When rhombohedral Y3Co7Si2 [R-3m] is calculated with r2SCAN meta-GGA, the nearest neighbours (Co–Si) is 2.31 Å, the nearest neighbours (Co–Co) is 2.48 Å, the nearest neighbours (Y–Co) is 2.94 Å and the nearest neighbours (Y–Si) is 2.97 Å.
When triclinic PtAg2Au2 [P-1] is calculated with r2SCAN meta-GGA, the nearest neighbours (Pt–Pt) is 2.77 Å, the nearest neighbours (Pt–Au) is 2.79 Å, the nearest neighbours (Ag–Au) is 2.81 Å and the nearest neighbours (Pt–Ag) is 2.85 Å.